With DFT (r2SCAN), we obtain for tetragonal strontium lanthanum gallate (SrLaGaO4) (I4mm) an absolute value of eQV_zz/h at the lanthanum nucleus of 60.0 MHz, a highest ν_NQR(La) of 12.9 MHz, an electric field gradient Vzz at Ga of 4.36 ×10²¹ V/m², an EFG asymmetry (Ga) of 0.00, an absolute value of eQV_zz/h at the gallium nucleus of 18.0 MHz and a highest ν_NQR(Ga) of 9.01 MHz. With DFT (r2SCAN), we obtain for trigonal TiBiSbO6 (P-31c) an absolute value of eQV_zz/h at the titanium nucleus of 10.6 MHz, a highest ν_NQR(Ti) of 2.27 MHz, an electric field gradient Vzz at Sb of 3.18 ×10²¹ V/m², an EFG asymmetry (Sb) of 0.00, an absolute value of eQV_zz/h at the antimony nucleus of 41.8 MHz and a highest ν_NQR(Sb) of 12.5 MHz. With DFT (r2SCAN), we obtain for tetragonal FeMnScB2 (I-4m2) an absolute value of eQV_zz/h at the boron nucleus of 0.283 MHz and a highest ν_NQR(B) of 0.152 MHz. With r2SCAN+rVV10, we obtain for triclinic C7H9Cl4Hg2NO (P-1) an absolute value of eQV_zz/h at the oxygen nucleus of 9.90 MHz and a highest ν_NQR(O) of 2.63 MHz. With r2SCAN+rVV10, we obtain for RbLiGe2Cl6 (C2/c) an absolute value of eQV_zz/h at the lithium nucleus of 0.045 MHz, a highest ν_NQR(Li) of 0.025 MHz, an electric field gradient Vzz at Ge of -10.4 ×10²¹ V/m², an EFG asymmetry (Ge) of 0.18, an absolute value of eQV_zz/h at the germanium nucleus of 49.1 MHz and a highest ν_NQR(Ge) of 8.15 MHz. Calculations on tetragonal CrCuSr2O3S (P4/nmm) with DFT (r2SCAN) yield an absolute value of eQV_zz/h at the chromium nucleus of 25.3 MHz, a highest ν_NQR(Cr) of 12.7 MHz, an electric field gradient Vzz at S of 1.86 ×10²¹ V/m², an EFG asymmetry (S) of 0.00, an absolute value of eQV_zz/h at the sulfur nucleus of 3.11 MHz and a highest ν_NQR(S) of 1.56 MHz. Calculations on monoclinic GaZnBa2 (P2_1/m) with DFT (r2SCAN) yield an absolute value of eQV_zz/h at the gallium nucleus of 22.7 MHz and a highest ν_NQR(Ga) of 12.6 MHz. With DFT (r2SCAN), we obtain for rhombohedral PdNi2Ge4 (R-3m) an absolute value of eQV_zz/h at the palladium nucleus of 138 MHz and a highest ν_NQR(Pd) of 41.4 MHz. With r2SCAN+rVV10, we obtain for monoclinic Ba6SbAs2P (P2_1/c) an absolute value of eQV_zz/h at the arsenic nucleus of 38.4 MHz, a highest ν_NQR(As) of 20.7 MHz, an electric field gradient Vzz at P of 2.29 ×10²¹ V/m² and an EFG asymmetry (P) of 0.89. Calculations on cubic ZnNi6La12 (Im-3) with DFT (r2SCAN) yield an absolute value of eQV_zz/h at the nickel nucleus of 26.4 MHz, a highest ν_NQR(Ni) of 13.7 MHz and an electric field gradient Vzz at Zn of 0.00 ×10²¹ V/m². With DFT (r2SCAN), we obtain for tetragonal strontium hafnium oxide (SrHfO3) (P4/mbm) an absolute value of eQV_zz/h at the hafnium nucleus of 79.5 MHz and a highest ν_NQR(Hf) of 17.0 MHz. Calculations on hexagonal In3IrSc3Ge2 (P-62m) with DFT (r2SCAN) yield an absolute value of eQV_zz/h at the indium nucleus of 275 MHz, a highest ν_NQR(In) of 45.0 MHz, an electric field gradient Vzz at Ge of -6.63 ×10²¹ V/m², an EFG asymmetry (Ge) of 0.00, an absolute value of eQV_zz/h at the germanium nucleus of 31.4 MHz and a highest ν_NQR(Ge) of 5.24 MHz. Calculations on cubic InBiSr2O6 (Pn-3) with DFT (r2SCAN) yield an absolute value of eQV_zz/h at the indium nucleus of 9.15 MHz, a highest ν_NQR(In) of 1.52 MHz, an electric field gradient Vzz at O of 10.9 ×10²¹ V/m², an EFG asymmetry (O) of 0.05, an absolute value of eQV_zz/h at the oxygen nucleus of 6.72 MHz and a highest ν_NQR(O) of 2.02 MHz. With DFT (r2SCAN), we obtain for Na2Ho2B2TeO10 (P21/c) an absolute value of eQV_zz/h at the boron nucleus of 2.63 MHz, a highest ν_NQR(B) of 1.35 MHz, an electric field gradient Vzz at Te of 15.4 ×10²¹ V/m² and an EFG asymmetry (Te) of 0.29. Calculations on orthorhombic BaSi2O2N2 (Pbcn) with DFT (r2SCAN) yield an absolute value of eQV_zz/h at the nitrogen nucleus of 1.79 MHz and a highest ν_NQR(N) of 1.38 MHz. Calculations on tetragonal IrMgSc (I4mm) with DFT (r2SCAN) yield an absolute value of eQV_zz/h at the magnesium nucleus of 1.65 MHz and a highest ν_NQR(Mg) of 0.496 MHz. Calculations on tetragonal ZnPd9Sc2 (P4/mmm) with DFT (r2SCAN) yield an absolute value of eQV_zz/h at the zinc nucleus of 0.494 MHz and a highest ν_NQR(Zn) of 0.148 MHz. With DFT (r2SCAN), we obtain for tetragonal Au7Ba2Ge (P-4m2) an absolute value of eQV_zz/h at the germanium nucleus of 21.1 MHz and a highest ν_NQR(Ge) of 3.51 MHz. Calculations on rhombohedral Pt2PdCoLa6 (R3) with DFT (r2SCAN) yield an absolute value of eQV_zz/h at the palladium nucleus of 105 MHz and a highest ν_NQR(Pd) of 31.4 MHz. Calculations on monoclinic MnCoCsCl6 (C2) with r2SCAN+U+rVV10 yield an absolute value of eQV_zz/h at the cobalt nucleus of 87.0 MHz, a highest ν_NQR(Co) of 18.5 MHz, an electric field gradient Vzz at Mn of 4.91 ×10²¹ V/m², an EFG asymmetry (Mn) of 0.04, an absolute value of eQV_zz/h at the manganese nucleus of 39.2 MHz and a highest ν_NQR(Mn) of 11.8 MHz. With DFT (r2SCAN), we obtain for monoclinic TiCs2H4F10 (P2_1/c) an absolute value of eQV_zz/h at the titanium nucleus of 16.8 MHz and a highest ν_NQR(Ti) of 3.57 MHz. Calculations on SrHfAs2 (R3m) with r2SCAN+rVV10 yield an absolute value of eQV_zz/h at the hafnium nucleus of 534 MHz and a highest ν_NQR(Hf) of 114 MHz. With DFT (r2SCAN), we obtain for CaCuAl (Pbcm) an absolute value of eQV_zz/h at the copper nucleus of 13.1 MHz, a highest ν_NQR(Cu) of 7.24 MHz, an electric field gradient Vzz at Al of -1.27 ×10²¹ V/m², an EFG asymmetry (Al) of 0.80, an absolute value of eQV_zz/h at the aluminum nucleus of 4.51 MHz and a highest ν_NQR(Al) of 1.23 MHz. With r2SCAN+rVV10, we obtain for cubic OsCs4H6 (Im-3m) an absolute value of eQV_zz/h at the hydrogen nucleus of 0.068 MHz and a highest ν_NQR(H) of 0.051 MHz.